DFT results

formula; symmetry; case; theory; remark; resistivity ρ at 300 K [uOhm cm]
hexagonal Hf₃AsSe₂; P6̄2m; -; r²SCAN; -; 36
Hf2Ga; I4/mcm; -; PBEsol + spin-orbit coupling; -; 36
trigonal Ta₄Nb₂C₃; P31m; -; GGA-PBEsol; -; 18
CaRuPtSi2; I-4m2; -; r²SCAN; -; 12
hexagonal Cu₂Ge; P6̄2m; -; GGA-PBEsol; -; 15
Ti3MoCu2; P-3m1; -; GGA-PBEsol; -; 40
hexagonal TiRhGe; P6₃/mmc; -; r²SCAN; -; 22
tetragonal Mo₅W₃; P4/mmm; -; GGA-PBEsol; -; 6
tetragonal ZrRhAg₂; I4/mmm; -; r²SCAN; -; 13
ScHfRuNi; F-43m; -; r²SCAN; -; 11
LuAgSi; P-62m; -; r²SCAN; -; 64
cubic Mg₂Sc₆N; Fm3̄m; -; r²SCAN; doubtful; 66
cubic MgTaRuRh; F4̄3m; -; r²SCAN; -; 15
La8GeAs3Se4; R-3m; -; r²SCAN; -; 23
hexagonal PrRhIn; P6̄2m; -; r²SCAN; -; 71
hexagonal LuIr₂Al₃; P6/mmm; -; r²SCAN; -; 19
tetragonal Co₂HfSi₂; I4/mmm; biaxial ε∥ = -3%, (100) plane; GGA-PBEsol; -; 13
monoclinic NbIn; P2₁/m; -; GGA-PBEsol; -; 25
cubic MgPtAs; F4̄3m; -; r²SCAN; -; 28
tetragonal CdTi₂Mo; P4/mmm; at the lattice parameters of MgTi₂Mo; r²SCAN; -; 54
hexagonal Mo₂BGa; P6₃/mmc; -; r²SCAN; -; 21
Ta3Ga2; P4/mbm; -; r²SCAN; -; 17
hexagonal Ti₃Ir₂Ga₃; P6̄2m; -; r²SCAN; -; 86
rhombohedral SrMg₂Rh; R3m; -; r²SCAN; -; 22